{"formula": "K2MnHf2Se6", "sg": "C2/m", "xc": "r2SCAN+rVV10", "energy above hull [meV/atom]": 0.0, "cohesive energy [eV/atom]": 4.64, "density [g/cm³]": 5.36, "formation energy with spin-orbit coupling [eV/atom]": -1.466}